{"formula": "F-43m BeTe(111)B on P63/mmc InSe(0001)", "xc": "r²SCAN+rVV10", "work of separation [J/m²]": 0.431, "shortest distance across [Å]": 2.28, "interface dipole [eV]": 1.04}
{"formula": "Ca3SnO (110) [Pm-3m]/As2S3 (010) [P21/c]", "xc": "r²SCAN+rVV10", "work of separation [J/m²]": 1.28, "shortest distance across [Å]": 2.49}
{"formula": "Ba2NF (0001) [R-3m]/Al2O3 (0001) [R-3c]", "xc": "r²SCAN+rVV10", "work of separation [J/m²]": 1.53, "shortest distance across [Å]": 1.72, "interface dipole [eV]": -0.57}
{"formula": "CaSO4 (100) [Cmcm]/RbHoO2 (0001) [R-3m]", "xc": "r²SCAN+rVV10", "work of separation [J/m²]": 0.223, "shortest distance across [Å]": 3.17, "interface dipole [eV]": -0.00182}
{"formula": "Cu (111) [Fm-3m]/V (100) [Im-3m]", "xc": "r²SCAN+rVV10", "work of separation [J/m²]": 3.37, "shortest distance across [Å]": 2.39, "contact potential [eV]": 1.18}
{"formula": "ZrN (100) [Fm-3m]/Cu (111) [Fm-3m], lattice match 2", "xc": "r²SCAN+rVV10", "work of separation [J/m²]": 2.46, "shortest distance across [Å]": 2.38, "contact potential [eV]": -2.85}
{"formula": "CuAlO2 (01-12) [R-3m]/BaMgF4 (010) [Cmc21]", "xc": "r²SCAN+rVV10", "work of separation [J/m²]": 0.92, "shortest distance across [Å]": 1.94, "interface dipole [eV]": 1.41}
{"formula": "Pm-3m SrTiO3(100) on I4/mcm AgAuF4(100)", "xc": "r²SCAN+rVV10", "work of separation [J/m²]": 0.97, "shortest distance across [Å]": 2.32}